Simulation summary

Q: What does DFT-r2SCAN give for NbSbSi (P4/nmm)?
A: The Young's modulus is 256 GPa, the Poisson ratio is 0.20, the crystal density is 7.35 g/cm3, the K is 142 GPa, the A^U is 0.09 and the bulk modulus divided by modulus of rigidity is 1.33.

Q: What does r2SCAN+rVV10 give for amorphous C₇₆H₂₄ (mass density 2.646 g cm⁻³) (remark: a learned potential made the glass)?
A: The Young's modulus is 451.660 GPa, the average coordination number is 3.544, the mean nearest-neighbour bond distance is 1.492 Å, the energy of formation is 0.382 eV atom⁻¹ and the pressure (−Tr(σ)/3) is 19.826 GPa.

Task: estimate the DFT-r2SCAN result for Ag₄Al₈Ga (Pm).
Answer: Young's modulus 60.6 GPa, Poisson ratio 0.38, crystal density 5.40 g/cm3, K 79.6 GPa and bulk modulus divided by modulus of rigidity 3.75

Q: What does r2SCAN+rVV10 give for amorphous H₃₃N₂₃Si₄₄ (mass density 2.417 g cm⁻³) (remark: a learned potential made the glass)?
A: The Young's modulus is 121.412 GPa, the mean nearest-neighbour bond distance is 1.953 Å, the energy of formation is -0.310 eV atom⁻¹ and the pressure (−Tr(σ)/3) is 5.145 GPa.